DFT results

r²SCAN predicts that orthorhombic Gd₂Rh₂Cd (No. 71) has a magnetisation μ_0M of 1.60 T and a spin polarization at the Fermi level of 8 %.